Calculated properties

Crystal; Symmetry; Case; Theory; Remark; Result
MgZrNi2; P42/mmc; -; HSE06; -; near-Fermi-level density of states (DOS, window half-width ≈ 0.4 eV) 0.484 states/eV per atom
orthorhombic ordered LaAuAl0.5In0.5Ga2; Pmm2; 2/2 SL; PBEsol; -; near-Fermi-level density of states (DOS, window half-width ≈ 0.4 eV) 0.299 states/eV per atom
trigonal C3NbTaTi; P-3m1; -; PBEsol; -; "near-Fermi-level density of states (DOS, window half-width ≈ 0.4 eV) 0.316 states/eV per atom; modulus of rigidity (Hill average) 223.5 GPa; E_VRH 539.9 GPa; second-order elastic constant C11 601.9 GPa; second-order elastic constant C12 145.3 GPa; second-order elastic constant C13 180.3 GPa"
monoclinic AgInSe2; C2/m; -; PBEsol; -; near-Fermi-level density of states (DOS, window half-width ≈ 0.4 eV) 0.361 states/eV per atom
D019 Ti3In; P63/mmc; Pt substituting for In, 1 in 6; r2SCAN+rVV10; -; near-Fermi-level density of states (DOS, window half-width ≈ 0.4 eV) 1.197 states/eV per atom
cubic CoPdScZn; F-43m; V_Sc× center, 32-site supercell; PBEsol; -; near-Fermi-level density of states (DOS, window half-width ≈ 0.4 eV) 0.589 states/eV per atom
hexagonal Co3Ru; P-6m2; -; r²SCAN; -; "near-Fermi-level density of states (DOS, window half-width ≈ 0.4 eV) 0.995 states/eV per atom; spin polarisation in the vicinity of the Fermi level -31.94 %; maximum spin magnetic moment on a single atom 1.927 Bohr magnetons"
orthorhombic AgBaNb6O9; Pmm2; intermediate defect pair; r²SCAN; -; "near-Fermi-level density of states (DOS, window half-width ≈ 0.4 eV) 0.263 states/eV per atom; pair binding energy (negative = bound) -0.196 eV"
tetragonal ordered Rh3Mg2In0.5Ga0.5; I4/mmm; -; PBEsol; -; "near-Fermi-level density of states (DOS, window half-width ≈ 0.4 eV) 0.482 states/eV per atom; modulus of rigidity (Hill average) 73.81 GPa; E_VRH 189.3 GPa; highest zone-center phonon frequency of the computed cell 325.7 1/cm; E_mix (ref. Rh3Mg2In and Rh3Mg2Ga, both P4/mmm) 17.44 meV/atom; ν (Hill average) 0.282"
cubic Ag4LaSn; F-43m; V_La× center, 24-site supercell; HSE06; -; near-Fermi-level density of states (DOS, window half-width ≈ 0.4 eV) 0.236 states/eV per atom
LaZnSi; I-4m2; neutral La interstitial, 30-atom cell; HSE06; -; near-Fermi-level density of states (DOS, window half-width ≈ 0.4 eV) 0.340 states/eV per atom
tetragonal AlCdRh4TiZn; P4/mmm; 1/1 SL; PBEsol; -; near-Fermi-level density of states (DOS, window half-width ≈ 0.4 eV) 0.269 states/eV per atom
tetragonal Te2V3; I4/mmm; P_Te center, site fraction 1/10; rVV10; -; near-Fermi-level density of states (DOS, window half-width ≈ 0.4 eV) 0.794 states/eV per atom
full-Heusler Co2GaMn; -; Mo_Co center, site fraction 1/16; PBEsol; doubtful; "near-Fermi-level density of states (DOS, window half-width ≈ 0.4 eV) 0.751 states/eV per atom; spin polarisation in the vicinity of the Fermi level 48.09 %; total spin moment ms of the cell 29.89 Bohr magnetons; maximum spin magnetic moment on a single atom 2.647 Bohr magnetons"
tetragonal AgNiPd4Sn2; P4/nmm; -; PBEsol; -; near-Fermi-level density of states (DOS, window half-width ≈ 0.4 eV) 0.534 states/eV per atom
Ag8CuIn3; P3m1; -; HISS; -; near-Fermi-level density of states (DOS, window half-width ≈ 0.4 eV) 0.218 states/eV per atom
Ca2CoNi3As4; C222; -; PBEsol; -; "near-Fermi-level density of states (DOS, window half-width ≈ 0.4 eV) 0.567 states/eV per atom; spin polarisation in the vicinity of the Fermi level -13.06 %; maximum spin magnetic moment on a single atom 0.973 Bohr magnetons"
orthorhombic Ag3CoLa2Si4; C222; -; r²SCAN; not the ground state; "near-Fermi-level density of states (DOS, window half-width ≈ 0.4 eV) 0.335 states/eV per atom; spin polarisation in the vicinity of the Fermi level -17.30 %; highest zone-center phonon frequency of the computed cell 395.3 1/cm; maximum spin magnetic moment on a single atom 1.670 Bohr magnetons; E_mix (ref. LaAg2Si2 and LaCo2Si2, both I4/mmm) 39.35 meV/atom"
tetragonal CoIn3; P42/mnm; +2.25% strain along the [110] axis, no transverse cell relaxation; PBEsol; doubtful: the average over energy may be far from the value at the Fermi level itself, and can even change the other way; near-Fermi-level density of states (DOS, window half-width ≈ 0.4 eV) 0.454 states/eV per atom
tetragonal ordered YIn0.75Ga0.25Al2; I4/mmm; -; HSEsol; -; "near-Fermi-level density of states (DOS, window half-width ≈ 0.4 eV) 0.295 states/eV per atom; E_mix (ref. YGaAl2 and YInAl2, both P4/mmm) 3.700 meV/atom"
hexagonal Te2Y6Zn; P-62m; V_Y× center (11-fold site), 27-site supercell; HSE06; -; near-Fermi-level density of states (DOS, window half-width ≈ 0.4 eV) 0.814 states/eV per atom
monoclinic In3NPSb; Cm; P_N× center (site 2 of 2), 36-site supercell; HSE06; -; near-Fermi-level density of states (DOS, window half-width ≈ 0.4 eV) 0.087 states/eV per atom
orthorhombic C3GeSi4; Pmn21; V_Si× center (next to 3 C), 32-site supercell; r2SCAN+SOC; -; near-Fermi-level density of states (DOS, window half-width ≈ 0.4 eV) 0.108 states/eV per atom
trigonal Mo3S2Se6Sn; P3m1; -; rev-vdW-DF2; -; near-Fermi-level density of states (DOS, window half-width ≈ 0.4 eV) 0.191 states/eV per atom